Formula	Symmetry	Theory	Remark	Result
TlCoO₂(OH)₂	Pc, #7	r²SCAN+rVV10	-	net magnetic moment 0.00 μB per formula unit
inverse spinel iron(II,III) oxide	-	PBEsol+SOC	-	total magnetic moment 12.80 μB per formula unit
KF	Fm-3m	r2SCAN meta-GGA	-	net magnetic moment 0.00 μB per formula unit
VAg₂	Cmcm, #63	DFT-LDA	not the ground state	total spin moment 0.00 μB/formula unit
RbK₃Mn₃F₁₁	Amm2, #38	r²SCAN+U	the magnetic order is undecided	total magnetic moment 0.00 μB/formula unit
Ti7CrFe8	Pm-3m	DFT (PBEsol)	-	magnetic moment 0.00 μB/formula unit
Pm₃TlN	Pm3̄m, #221	r²SCAN+rVV10	4f moments left out	magnetic moment per formula unit 0.00 μB
Ti3MoRu3Co	P4mm	DFT-LDA	another spin order may be lower	net moment 0.75 μB/formula unit
TiWS2Te2	P-6m2	optPBE-vdW	doubtful: the cells may be in different spin or electronic states, so their differences needn't come from the stated change	net moment per formula unit 0.20 μB
KNpTaO₆	Imma, #74	r2SCAN meta-GGA	-	magnetic moment per formula unit 0.00 μB
CdZn₃S₄	I4̄2m, #121	HSE06+D3	-	magnetic moment 0.00 μB/formula unit
TaMo₄	I4/mmm, #139	r2SCAN meta-GGA	-	magnetic moment 0.00 μB/formula unit
MgTi(BO₃)₂	R3̄, #148	r2SCAN meta-GGA	-	total spin moment 0.00 μB per formula unit
FeAu₇	Fm3̄m, #225	PBEsol+SOC	not the ground state	magnetic moment per formula unit 3.16 μB
Yb₂(C₂O₄)(HPO₃)₂·4H₂O	P1̄, #2	r2SCAN meta-GGA	-	total magnetic moment 1.00 μB per formula unit
In₂SnO₅	Cmcm, #63	HSE06 hybrid DFT	-	total magnetic moment per formula unit 0.00 μB
HgMnTeO₆	P312, #149	r2SCAN meta-GGA	-	net moment per formula unit 0.00 μB
RbMgPdF₅	Imma, #74	r²SCAN+rVV10	-	net magnetic moment 0.00 μB/formula unit
Ba₁₆Sn₇CS₃₂	P1, #1	r²SCAN+rVV10	-	total magnetic moment per formula unit 0.00 μB
Rb₂MoSe₄	P2₁/m, #11	r²SCAN+rVV10	-	net magnetic moment 0.00 μB per formula unit
CaMg3Te4	R-3m	r²SCAN+rVV10	-	total magnetic moment 0.00 μB/formula unit
RaZn₂Si₂	I4/mmm, #139	DFT (PBE)	-	total magnetic moment per formula unit 0.00 μB
Mg3Co4Ge3	I4/mmm	r2SCAN meta-GGA	the magnetic order is undecided	magnetic moment 2.48 μB per formula unit
CaAgCuCl₄	P2₁/c, #14	r2SCAN meta-GGA	-	total magnetic moment per formula unit 0.00 μB